Task: estimate the r²SCAN, of the electrons alone, at long wavelengths result for ordered BaHf$_{0.375}$Zr$_{0.625}$O$_3$ (R$\bar{3}$m).
Answer: birefringence 0.000 and refractive index (RI) 2.105

Q: What does r²SCANh, of the electrons alone, at long wavelengths give for In$_2$AlN$_3$ (Cmc2$_1$)?
A: The birefringence is 0.022 and the refractive index (RI) is 2.385.

Q: What does r²SCAN, of the electrons alone, at long wavelengths give for cesium germanium iodide (R3m)?
A: The birefringence is 0.024 and the refractive index (RI) is 2.596.

Task: estimate the r²SCAN, of the electrons alone, at long wavelengths result for Pb$_7$SnTe$_8$ (Fm$\bar{3}$m).
Answer: birefringence 0.000 and refractive index (RI) 5.047

Task: estimate the r²SCANh, of the electrons alone, at long wavelengths result for sodium perrhenate (I4$_1$/a).
Answer: birefringence 0.061 and refractive index (RI) 1.687

Task: estimate the HSEsol, of the electrons alone, at long wavelengths result for Ag2CuTaTe4 (P-42m, no. 111).
Answer: birefringence 0.103 and refractive index (RI) 2.587